First-principles data

## hexagonal Nb2TaN3 in No. 187
PBE results
remark: doubtful: it includes the strain energy of another functional's geometry
heat of formation: -1.15 eV atom⁻¹